Simulation summary

| crystal | symmetry | theory | number of electrons in occupied 3d states per Ti atom | centre of gravity of the occupied Ti 3d states with respect to the top of the valence band [eV] | number of electrons in occupied 2p states per O atom | centre of gravity of the occupied O 2p states with respect to the top of the valence band [eV] |
|---|---|---|---|---|---|---|
| triclinic Ti5O8 | P1, No. 1 | r2SCAN+U | 2.1 | -4.09 | 5.0 | -5.28 |